Calculated properties

At the PBEsol level, YCaH₄ (space group P4/mmm, No. 123) shows a λ⟨ω²⟩ of 1160 meV² and a logarithmically averaged phonon energy ħω_log of 33.8 meV.
At the PBEsol level, AgLi₂Ge₂ (space group I4₁/amd, No. 141) shows a λ⟨ω²⟩ of 136 meV² and a logarithmically averaged phonon energy ħω_log of 14.2 meV.